DFT results

Crystal & Symmetry & System & Functional & Remark & Result & lab value \\
\hline
75.8ZrO2–24.2Al2O3 glass (mol%) & - & - & r²SCAN+rVV10 & a learned potential made the glass & mass density 4.78 g/cm^3 & - \\
HgSnBi2 & I-42d & - & r²SCAN+rVV10 & - & ρ 8.08 g/cm^3; energy relative to competing phases 144 meV/atom; cohesive energy of the solid 2.15 eV atom⁻¹; density of states at the Fermi level 0.15 per eV per atom & - \\
Cu2NiAlS4 & Pc & - & DFT (r2SCAN) & - & ρ 3.96 g/cm^3; energy relative to competing phases 42 meV/atom; cohesive energy of the solid 4.12 eV atom⁻¹ & - \\
ZnAlGeN3 & I-42d & - & DFT (r2SCAN) & - & ρ 5.21 g/cm^3; cohesive energy of the solid 4.64 eV atom⁻¹ & - \\
Y9C & P21/m & - & DFT (r2SCAN) & - & ρ 4.40 g/cm^3; energy relative to competing phases 19 meV/atom; cohesive energy of the solid 4.58 eV atom⁻¹; density of states at the Fermi level 0.74 per eV per atom & - \\
V2OF7 & Cm & - & r²SCAN+U+rVV10 & - & ρ 2.95 g/cm^3 & - \\
Cu4PtO5 & P42/m & - & r²SCAN+U+rVV10 & - & ρ 7.89 g/cm^3 & - \\
FeIr4 & I4/m & - & DFT (r2SCAN) & - & ρ 19.76 g/cm^3; energy relative to competing phases 19 meV/atom; cohesive energy of the solid 6.71 eV atom⁻¹; density of states at the Fermi level 0.74 per eV per atom & - \\
LaPt2Al2 & P4/nmm & - & DFT-PBEsol & - & ρ 10.14 g/cm^3; energy relative to competing phases 6 meV/atom; density of states at the Fermi level 0.82 per eV per atom & - \\
Sb26Te74 glass & - & - & r²SCAN+rVV10 & a learned potential made the glass & mass density 5.91 g/cm^3 & - \\
RaZnO2 & P3121 & - & DFT (r2SCAN) & - & ρ 7.57 g/cm^3; energy relative to competing phases -17 meV/atom; cohesive energy of the solid 4.31 eV atom⁻¹ & - \\
BaCdOTe & P63mc & - & DFT (r2SCAN) & - & ρ 5.737 g/cm^3; mean nearest-neighbour distance 2.437 Å; unit-cell parameter a 4.454 Å; cell length c 13.26 Å; mean distance d_avg of the 3 nearest atoms from the Te site 2.826 Å & - \\
CaO2 & Pa-3 & - & r²SCAN+rVV10 & - & ρ 3.05 g/cm^3; energy relative to competing phases 76 meV/atom; cohesive energy of the solid 4.79 eV atom⁻¹ & CaO2 (I4/mmm): density = 3.23 g/cm³ \\
LiLuNi2Zn2 & Cmmm & - & DFT (r2SCAN) & - & ρ 8.14 g/cm^3; energy relative to competing phases 78 meV/atom; cohesive energy of the solid 3.30 eV atom⁻¹; density of states at the Fermi level 0.51 per eV per atom & - \\
Sr2BaIn & P4mm & - & DFT (r2SCAN) & - & ρ 3.746 g/cm^3; mean nearest-neighbour distance 3.720 Å; unit-cell parameter a 4.244 Å; cell length c 10.52 Å; mean distance d_avg of the 8 nearest atoms from the In site 3.577 Å & - \\
CaV2O5 & Pmmn & - & DFT (r2SCAN) & - & ρ 3.70 g/cm^3; energy relative to competing phases -14 meV/atom; cohesive energy of the solid 6.11 eV atom⁻¹ & - \\
TaMoN2 & P63/mmc & - & DFT (r2SCAN) & - & ρ 12.17 g/cm^3; energy relative to competing phases 55 meV/atom; cohesive energy of the solid 6.69 eV atom⁻¹; density of states at the Fermi level 0.25 per eV per atom & - \\
Mg6Au & Cmcm & - & DFT (r2SCAN) & - & ρ 3.88 g/cm^3; energy relative to competing phases 17 meV/atom; cohesive energy of the solid 2.18 eV atom⁻¹; density of states at the Fermi level 0.29 per eV per atom & - \\
Y2ZrO5 & C2/m & - & DFT (r2SCAN) & - & ρ 5.28 g/cm^3; energy relative to competing phases 74 meV/atom; cohesive energy of the solid 7.29 eV atom⁻¹ & - \\
glassy Fe56Ta16B15Y13 & - & - & DFT (r2SCAN) & a learned potential made the glass & mass density 8.554 g/cm^3; formation energy per atom (E_form) 0.062 eV atom⁻¹ & - \\
LiFeP & P4/nmm & - & DFT-PBEsol & - & ρ 4.02 g/cm^3; energy relative to competing phases -29 meV/atom; density of states at the Fermi level 0.51 per eV per atom & - \\
Hf0.8Al0.15Zr0.05O1.238N0.458 glass & - & - & r²SCAN+rVV10 & a learned potential made the glass & mass density 8.92 g/cm^3 & - \\
ordered NiZr0.5Ti0.5 & Pm & superlattice with 1/1 periodicity & DFT-PBEsol & - & ρ 7.198 g/cm^3; mean nearest-neighbour distance 2.560 Å; unit-cell parameter a 3.100 Å; lattice constant b 3.970 Å; cell length c 5.040 Å; conventional unit-cell parameter β 107.4 degrees & - \\
glassy Co44Fe30Hf15B11 & - & - & DFT (r2SCAN) & a learned potential made the glass & mass density 9.679 g/cm^3; average coordination number 12.1; average bond length 2.578 Å; formation energy per atom (E_form) -0.0382 eV atom⁻¹ & - \\